First-principles data

Formula; Symmetry; Method; Remark; Result
BrH₄N phase III; -; SevenNet-l3i5+D3(BJ) (machine-learned potential); -; unit cell volume (Z = 2) 131.7 Å³
orthorhombic B₄HfNb₂; No. 71; GGA-PBEsol; -; "cell volume V 148.1 Å³; number of atoms in the cell 14"
orthorhombic CSi₅Sn₂; No. 35; GGA-PBEsol; -; "cell volume 323.0 Å³; number of atoms in the cell 16"
NaFeSe2; I-4m2; HSE; "not the ground state; doubtful"; "unit cell volume 186.8 Å³; number of formula units Z 2"
cubic ordered InSb₀.₂₅As₀.₇₅; No. 215; DFT-LDA; -; unit cell volume (8 atoms) 233.0 Å³
Ni3B; Pnma; HSEsol; -; "unit cell volume (Z = 4) 142.1 Å³; volume per atom 8.880 Å³"
Cs2MgCl4; I4/mmm; r²SCAN; -; "unit cell volume (14 atoms) 439.3 Å³; volume per atom 31.38 Å³"
BaTiSi3O9; P-6c2; DFT-LDA; -; "unit-cell volume 362.9 Å³; number of formula units Z 2"